Calculated properties

Task: estimate the DFT (r2SCAN) result for Fe2Pd in P4/nmm.
Answer: volume of the conventional unit cell 78.18 Å³, number of atoms in the cell 6 and volume per atom 13.03 Å³

Q: What does rev-vdW-DF2 give for AlB2-type ZrB2?
A: The volume of the conventional unit cell is 30.66 Å³, the number of atoms in the cell is 3 and the volume per atom is 10.22 Å³.